Computed values

trigonal erbium nickel neptunium oxide (ErNiNpO₆) in P3̄1c | r2SCAN+U | energy of formation -2.78 eV/atom
monoclinic Mo₂InO₇F in P2/c | DFT (r2SCAN) | energy of formation -2.15 eV/atom